Simulation summary

When the Zr-Rh-Ni-Ga compound Zr3Rh2NiGa3 (P-62m, no. 189) is calculated with PET-OMat-S (machine-learned potential), the frequency of the lowest Γ-point optical mode (negative values denote imaginary frequencies) is 105.8 cm-1.
We ran hybrid DFT (HSE06) on TlAsSe2 (R3m, no. 160) and found that its frequency of the lowest Γ-point optical mode (negative values denote imaginary frequencies) is -28.96 cm-1.
We ran PET-MAD-S 1.6 (machine-learned potential) on RbZn4P2Bi (R-3m, no. 166) and found that its frequency of the lowest Γ-point optical mode (negative values denote imaginary frequencies) is 40.02 cm-1.
We ran DFT (PBEsol) on NbMo8 (I4/mmm) and found that its frequency of the lowest Γ-point optical mode (negative values denote imaginary frequencies) is 145.5 cm-1.